Electrons in GaAlN2 [P3m1] was studied in HSE06 with spin–orbit coupling, where its S (900 K, doping 1e+18 cm⁻³) equals -462 μV/K, its S (900 K, doping 1e+19 cm⁻³) equals -268 μV/K and its S (900 K, doping 1e+20 cm⁻³) equals -104 μV/K.
Electrons in CdC2O2N2H6I2 [P-1] was studied in r2SCAN with spin–orbit coupling, where its maximum S²σ/τ at 300 K equals 10 ×10¹⁰ W/(m K² s), its maximum S²σ/τ at 600 K equals 23 ×10¹⁰ W/(m K² s) and its maximum S²σ/τ at 900 K equals 32 ×10¹⁰ W/(m K² s).
Within r2SCAN+rVV10, C30H40FeN2S6 [P-1] is found to have an enthalpy of formation of -0.07 eV atom⁻¹.
YSc6Hf2 [P-6m2] was studied in r2SCAN, where its electric field gradient (EFG) Vzz at yttrium nuclei equals -5.45 ×10²¹ V/m², its (Vxx − Vyy)/Vzz at the Y site equals 0.00, its electric field gradient (EFG) Vzz at hafnium nuclei equals 23.4 ×10²¹ V/m², its (Vxx − Vyy)/Vzz at the Hf site equals 0.00, its absolute value of the nuclear quadrupole coupling constant of hafnium equals 1906 MHz and its highest pure quadrupole resonance frequency of hafnium equals 408 MHz.
Within r2SCAN, Zr4Ti2Sn3C3 [C2/c] is found to have a plasma frequency of 3.65 eV, a Fermi velocity vF (rms) of 4.78 ×10⁵ m/s, a ρ·λ of 18.9 ×10⁻¹⁶ Ω m², a lowest Drude plasma frequency of 2.87 eV, a plasma frequency along the direction where it is highest of 3.99 eV and a resistivity–mean free path product along the best axis of 15.9 ×10⁻¹⁶ Ω m².
Cd2Hg2SeTe3 [P3m1] was studied in MACE-MPA-0 (machine-learned potential) (remark: without LO-TO splitting), where its maximum zone-center phonon frequency (no LO-TO splitting) equals 164 cm^-1.
Within OFR2, hcp Ir [P63/mmc] (+1.2% equibiaxial strain in (11-20)) is found to have a DOS within ~0.2 eV of EF of 1.207 states/eV per atom, a ⟨vF⟩ of 5.249 10⁵ m/s, an elastic strain energy of 8.743 meV atom⁻¹ and an average of the two in-plane principal stresses (tension taken as positive) of 8.175 GPa.
FrNaCl2 [P4/nmm] was studied in r2SCAN+rVV10, where its energy above the hull (EAH) equals 39 meV atom⁻¹, its crystal density equals 4.02 g/cm3 and its ΔEf with SOC equals -2.167 eV atom⁻¹.
Cd2GeAs4 [Pnma] (at a temperature of 300 K) was studied in r2SCAN, where its median mean free path of heat carriers equals 120 nm, its thermal-conductivity-weighted median phonon group velocity equals 1.7 km/s and its median phonon lifetime (heat-carrying modes) equals 58 ps.
PbBeCrF6 [P1] was studied in r2SCAN+U, where its energy above the hull (EAH) equals 64 meV atom⁻¹, its crystal density equals 5.09 g/cm3 and its ΔEf with SOC equals -2.861 eV atom⁻¹.
Within r2SCAN, Sr2Pd4Ga3Si [P-4m2] is found to have an optical dielectric constant (real part, 633 nm) of -14 and an absorptive part ε2 of the complex permittivity for 633 nm light of 12.
Within r2SCAN, Ni6In2Sn4BiSb [P1] is found to have a crystal density of 9.095 g/cm3, a mean nearest-neighbour distance of 2.592 Å, a unit-cell edge length a of 6.434 Å, a b of 6.685 Å, a unit-cell parameter c of 6.690 Å and an avg. 1NN shell distance (In site) of 2.881 Å.
Within r2SCAN, BaAs2O6 [P63/mcm] is found to have an energy above the hull (EAH) of 0.0 meV atom⁻¹, a cohesive energy of 4.67 eV atom⁻¹ and a crystal density of 5.23 g/cm3.
Within r2SCAN, Zn24Se6S17 [I-4m2] is found to have a volume of 20.7 A^3/atom.
Within r2SCAN+rVV10 with HSE06 band edges, cubic La2Hf2O7 (110) contacted by orthorhombic Pd7Se4 (100) (remark: this method failed a lab check: a barrier's change between two metals on one substrate) is found to have an n-type SBH of 3.09 eV and a p-type SBH of 2.82 eV.
amorphous Si53Mg30Sc17 oxide was studied in HSE06 (remark: a learned potential made the glass), where its theoretical Eg (with band tails) equals 5.661 eV.
Within r2SCAN+rVV10, the neutral point defect V_Te in Mg2CdTe3 [Cc] (at the Te-rich extreme) is found to have a ΔEf of 3.18 eV.
Within TM, RbRhTe2 [R-3m] (remark: doubtful) is found to have a directionally averaged hole effective mass (harmonic mean) of 0.604 m0.
AgAu6Sn [P-6m2] was studied in r2SCAN, where its 5p orbital population per Sn atom (occupied states) equals 2.9 and its band center ε_5p − EF of occupied Sn states equals -4.46 eV.
N on O's site in scheelite-type BaMoO4 [I41/a] was studied in r2SCAN with HSE06 band edges, where its no. of unpaired e⁻ (charge +3) equals 0.00, its no. of unpaired e⁻ (charge +2) equals 1, its no. of unpaired e⁻ (charge +1) equals 0.00, its no. of unpaired e⁻ (charge 0) equals 1 and its no. of unpaired e⁻ (charge -1) equals 0.00.
Sr2ZnS3 [Pnma] was studied in r2SCAN, where its crystal density equals 3.94 g/cm3, its energy above the lowest-energy combination of other phases equals 36 meV atom⁻¹ and its cohesive energy equals 4.24 eV atom⁻¹.
Sr2(SeO4)F2 [C2/c] was studied in r2SCAN, where its volume equals 14.5 A^3/atom.
Mg3NbRh4 [I4/mmm] was studied in r2SCAN, where its plasma frequency equals 3.88 eV, its Fermi velocity vF (rms) equals 5.40 ×10⁵ m/s, its ρ·λ equals 18.9 ×10⁻¹⁶ Ω m², its lowest Drude plasma frequency equals 3.81 eV, its plasma frequency along the direction where it is highest equals 3.91 eV and its resistivity–mean free path product along the best axis equals 17.6 ×10⁻¹⁶ Ω m².
Within HSE06, Cs2PtAs2 [Cmcm] is found to have a theoretical min. direct gap of 1.79 eV and a theoretical Eg (with SOC) of 1.52 eV.